DFT results

## orthorhombic Cu₂S [No. 63]
r²SCAN+rVV10 results
cell volume: 189.5 Å³
number of atoms in the cell: 12

## trigonal Cu₁₁Ag₃Ni₂ [No. 156]
EAM (force field) results
cell volume (Z = 1): 208.9 Å³
volume per atom: 13.06 Å³

## cubic RhCr₂S₄ [No. 227]
r2SCAN meta-GGA results
cell volume: 983.4 Å³
number of formula units Z: 8

## tetragonal GaY₂S₂ [No. 129]
r²SCAN+rVV10 results
cell volume: 215.1 Å³
number of formula units Z: 2
volume per atom: 21.51 Å³